Q: What does r²SCAN give for orthorhombic Cu3Y2CaSi3 (Amm2)?
A: The conventional cell volume (Z = 2) is 343.8 Å³.

Task: estimate the PET-MAD-S 1.6 (machine-learned potential) result for triclinic HfCuF6 (P-1) (remark: doubtful).
Answer: unit cell volume 108.2 Å³ and number of formula units Z 1